DFT results

* cubic Yb₂RuH₆ (Fm-3m, no. 225), at 300 K: r2SCAN meta-GGA isochoric heat capacity 2.07 MJ/(m³ K), heat capacity weighted anharmonic linewidth percent of frequency 2.9